Simulation summary

## Ta10Ga5GeC2 (Amm2)
DFT-r2SCAN results
net moment per formula unit: 0.00 μB

## MgNiO2 (#141)
DFT-HSE06 results
remark: not the ground state
total spin moment: 2.0 μB per formula unit

## La4Ge2Bi (#122)
DFT-r2SCAN results
remark: the magnetic order is undecided
total spin moment: 0.72 μB per formula unit

## Bi6FeNb3O18 (P1)
DFT-HSE06 results
total spin moment: 0.00 μB/formula unit

## Fe3Pd8 (C2/m)
AM05 results
total magnetization: 11.82 μB per formula unit

## As2Te3 (#144)
r²SCAN+rVV10 results
total spin moment: 0.00 μB/formula unit

## Sc2ZrTe4 (Cmmm)
r²SCAN+rVV10 results
magnetic moment: 0.00 μB per formula unit

## LiNi4Co4Ga3O16 (#5)
DFT-r2SCAN results
remark: the magnetic order is undecided
magnetic moment per formula unit: 6.00 μB

## Y2C2Te (C2/m)
r²SCAN+rVV10 results
net moment: 0.00 μB/formula unit

## TiTa4C5 (C2/m)
r²SCAN+rVV10 results
magnetic moment: 0.00 μB/formula unit

## ZnSnSb2 (#122)
r²SCAN+rVV10 results
total magnetic moment: 0.00 μB/formula unit

## Th3CoCd3 (Fd-3m)
DFT-r2SCAN results
magnetic moment: 0.00 μB per formula unit

## RbCo2Se2 (#139)
DFT-r2SCAN results
remark: other calculations of this phase find no net moment
total magnetization per formula unit: 4.04 μ_B

## YHf2Ni9 (#166)
DFT-r2SCAN results
magnetic moment per formula unit: 0.63 μB

## TiCo3Al2 (#65)
DFT-PBEsol results
remark: other calculations of this phase find no net moment
total magnetization per formula unit: 0.88 μ_B

## MnBr3 (#2)
r²SCAN+rVV10 results
magnetic moment: 0.00 μB per formula unit

## Be2(BO3)(HF2) (#155)
DFT-r2SCAN results
net magnetic moment: 0.00 μB per formula unit

## Ca2Ni9ZnH (Cmm2)
DFT-r2SCAN results
net moment: 3.02 μB/formula unit

## SrNi4O8 (R-3m)
DFT-r2SCAN results
remark: other calculations of this phase find no net moment
magnetic moment per formula unit: 1.92 μB

## Y3Au3Ga8 (#71)
DFT-r2SCAN results
total spin moment: 0.00 μB per formula unit

## Al2SnS4 (#56)
r²SCAN+rVV10 results
total spin moment per formula unit: 0.00 μB

## Ag(SeO3)Br (#2)
r²SCAN+rVV10 results
magnetic moment: 0.00 μB per formula unit

## TiWAl6 (P4/mmm)
DFT-r2SCAN results
magnetic moment: 0.00 μB/formula unit

## LiBC (#160)
vdW-DF3-opt2 results
net moment: 0.00 μB/formula unit